First-principles data

Crystal; Space group; Case; Functional; Result
Y4Nb2Al3C3; #15; -; DFT (r2SCAN); "average atomic basin volume of yttrium from Bader analysis 15.7 Å3; average atomic basin volume of niobium from Bader analysis 15.8 Å3; average atomic basin volume of aluminum from Bader analysis 27.3 Å3; average atomic basin volume of carbon from Bader analysis 16.1 Å3"
MnNi6Zn5; #65; -; DFT (r2SCAN); resistivity–mean free path product along the worst axis 30.4 ×10⁻¹⁶ Ω m²
smithsonite (ZnCO3); R-3c; F on O's site; r2SCAN with HSE06 band edges; "ZPL (h⁺ capture at q = 0) 3.93 eV; relaxation energy for hole capture in charge state 0 2.62 eV; mean energy of the phonons coupled to hole capture by a centre of charge 0 71 meV; lower limit on the Huang–Rhys factor for hole capture by a center of charge 0 37.0; luminescence peak if a centre of charge 0 captures a hole radiatively 1.32 eV"
RhGe on 6H-SiC(0001); -; -; DFT (r2SCAN); interfacial energy γ 1.30 J m⁻²